{"formula": "Ba3LuRu2O9", "sg": "P6_3/mmc", "xc": "r2SCAN", "mean Ba on-site force constant [N/m]": 81, "mean Lu on-site force constant [N/m]": 257, "mean Ru on-site force constant [N/m]": 556, "mean O on-site force constant [N/m]": 171}
{"formula": "In2Nb6VCl18", "sg": "R-3", "xc": "r2SCAN+U", "mean In on-site force constant [N/m]": 8, "mean Nb on-site force constant [N/m]": 294, "mean V on-site force constant [N/m]": 97, "mean Cl on-site force constant [N/m]": 97}
{"formula": "La3WO6Cl3", "sg": "P6_3/m", "xc": "r2SCAN", "mean La on-site force constant [N/m]": 157, "mean W on-site force constant [N/m]": 667, "mean O on-site force constant [N/m]": 208, "mean Cl on-site force constant [N/m]": 71}
{"formula": "Ca2MgPtO6", "sg": "P2_1/c", "xc": "r2SCAN", "mean Ca on-site force constant [N/m]": 106, "mean Mg on-site force constant [N/m]": 156, "mean Pt on-site force constant [N/m]": 758, "mean O on-site force constant [N/m]": 185}
{"formula": "layered perovskite Ca3Ti2O7", "xc": "r2SCAN", "mean Ca on-site force constant [N/m]": 126, "mean Ti on-site force constant [N/m]": 336, "mean O on-site force constant [N/m]": 181}
{"formula": "GaAl2N3", "sg": "Cm", "xc": "r2SCAN", "mean Ga on-site force constant [N/m]": 319, "mean Al on-site force constant [N/m]": 343, "mean N on-site force constant [N/m]": 334}
{"formula": "Al6(BO3)5F3", "sg": "P6_3/m", "xc": "r2SCAN", "mean Al on-site force constant [N/m]": 348, "mean B on-site force constant [N/m]": 657, "mean O on-site force constant [N/m]": 404, "mean F on-site force constant [N/m]": 205}
{"formula": "Li2WO3(TeO3)", "sg": "P2_1/c", "xc": "r2SCAN", "mean Li on-site force constant [N/m]": 54, "mean W on-site force constant [N/m]": 859, "mean Te on-site force constant [N/m]": 445, "mean O on-site force constant [N/m]": 250}
{"formula": "La5Pt2O12", "sg": "C2/m", "xc": "r2SCAN", "mean La on-site force constant [N/m]": 180, "mean Pt on-site force constant [N/m]": 678, "mean O on-site force constant [N/m]": 160}
{"formula": "Zn2SiO4 phase III", "xc": "r2SCAN", "mean Zn on-site force constant [N/m]": 184, "mean Si on-site force constant [N/m]": 736, "mean O on-site force constant [N/m]": 306}
{"formula": "Sr2Ga2S5", "sg": "Pbca", "xc": "r2SCAN", "mean Sr on-site force constant [N/m]": 68, "mean Ga on-site force constant [N/m]": 186, "mean S on-site force constant [N/m]": 124}
{"formula": "Ba2Ag2ThSe5", "sg": "C2/m", "xc": "r2SCAN+rVV10", "mean Ag on-site force constant [N/m]": 59, "mean Ba on-site force constant [N/m]": 60, "mean Th on-site force constant [N/m]": 153, "mean Se on-site force constant [N/m]": 90}
{"formula": "FrSbBrF3", "sg": "P-1", "xc": "r2SCAN", "mean Fr on-site force constant [N/m]": 28, "mean Sb on-site force constant [N/m]": 314, "mean Br on-site force constant [N/m]": 31, "mean F on-site force constant [N/m]": 110}
{"formula": "Ca4LuO(BO3)3", "sg": "Cm", "xc": "r2SCAN", "mean Ca on-site force constant [N/m]": 145, "mean Lu on-site force constant [N/m]": 223, "mean B on-site force constant [N/m]": 629, "mean O on-site force constant [N/m]": 293}
{"formula": "GdNbO4", "sg": "C2/c", "xc": "r2SCAN", "mean Gd on-site force constant [N/m]": 207, "mean Nb on-site force constant [N/m]": 597, "mean O on-site force constant [N/m]": 215}
{"formula": "Cd2FeGeO4", "sg": "P1", "xc": "r2SCAN+U", "mean Cd on-site force constant [N/m]": 86, "mean Fe on-site force constant [N/m]": 124, "mean Ge on-site force constant [N/m]": 521, "mean O on-site force constant [N/m]": 190}
{"formula": "CuPtS4", "sg": "C2/c", "xc": "r2SCAN+rVV10", "mean Cu on-site force constant [N/m]": 113, "mean Pt on-site force constant [N/m]": 252, "mean S on-site force constant [N/m]": 181}
{"formula": "K6Na3AlSb4", "sg": "P6_3/mmc", "xc": "r2SCAN+rVV10", "mean K on-site force constant [N/m]": 26, "mean Na on-site force constant [N/m]": 25, "mean Al on-site force constant [N/m]": 119, "mean Sb on-site force constant [N/m]": 64}
{"formula": "NaInGe2O6 pyroxene", "xc": "r2SCAN", "mean Na on-site force constant [N/m]": 43, "mean In on-site force constant [N/m]": 285, "mean Ge on-site force constant [N/m]": 583, "mean O on-site force constant [N/m]": 263}
{"formula": "CaInF5", "sg": "C2/c", "xc": "r2SCAN", "mean Ca on-site force constant [N/m]": 137, "mean In on-site force constant [N/m]": 371, "mean F on-site force constant [N/m]": 109}
{"formula": "BiRuTe", "sg": "P21/c", "xc": "r2SCAN", "mean Bi on-site force constant [N/m]": 142, "mean Ru on-site force constant [N/m]": 224, "mean Te on-site force constant [N/m]": 190}
{"formula": "Cs2Pd3Te4", "sg": "Fmmm", "xc": "r2SCAN+rVV10", "mean Cs on-site force constant [N/m]": 24, "mean Pd on-site force constant [N/m]": 132, "mean Te on-site force constant [N/m]": 111}
{"formula": "Sr3WO6", "sg": "R-3", "xc": "r2SCAN", "mean Sr on-site force constant [N/m]": 137, "mean W on-site force constant [N/m]": 574, "mean O on-site force constant [N/m]": 185}
{"formula": "Mg2TaMoO6", "sg": "R3", "xc": "r2SCAN+U", "mean Mg on-site force constant [N/m]": 161, "mean Ta on-site force constant [N/m]": 500, "mean Mo on-site force constant [N/m]": 369, "mean O on-site force constant [N/m]": 219}
{"formula": "NH4VO(PO4)·H2O", "sg": "P21", "xc": "r2SCAN+U+rVV10", "mean N on-site force constant [N/m]": 1022, "mean H on-site force constant [N/m]": 256, "mean V on-site force constant [N/m]": 549, "mean P on-site force constant [N/m]": 999, "mean O on-site force constant [N/m]": 373}
{"formula": "Ti2TeSe6", "sg": "C2/m", "xc": "r2SCAN+rVV10", "mean Ti on-site force constant [N/m]": 104, "mean Te on-site force constant [N/m]": 134, "mean Se on-site force constant [N/m]": 99}
{"formula": "LaO(NO3)", "sg": "Pcca", "xc": "r2SCAN+rVV10", "mean La on-site force constant [N/m]": 207, "mean N on-site force constant [N/m]": 926, "mean O on-site force constant [N/m]": 318}
{"formula": "Li4Ca(BO3)2", "sg": "Pnnm", "xc": "r2SCAN", "mean Li on-site force constant [N/m]": 79, "mean Ca on-site force constant [N/m]": 152, "mean B on-site force constant [N/m]": 624, "mean O on-site force constant [N/m]": 307}
{"formula": "CsSH", "sg": "I4/m", "xc": "r2SCAN+rVV10", "mean Cs on-site force constant [N/m]": 29, "mean H on-site force constant [N/m]": 130, "mean S on-site force constant [N/m]": 154}
{"formula": "BaPt2S3", "sg": "P4_12_12", "xc": "r2SCAN", "mean Ba on-site force constant [N/m]": 41, "mean Pt on-site force constant [N/m]": 259, "mean S on-site force constant [N/m]": 188}
{"formula": "ZrCuSi", "sg": "Pnma", "xc": "r2SCAN", "mean Zr on-site force constant [N/m]": 177, "mean Cu on-site force constant [N/m]": 119, "mean Si on-site force constant [N/m]": 168}
{"formula": "Y4RuCd", "sg": "F-43m", "xc": "r2SCAN", "mean Y on-site force constant [N/m]": 79, "mean Ru on-site force constant [N/m]": 66, "mean Cd on-site force constant [N/m]": 54}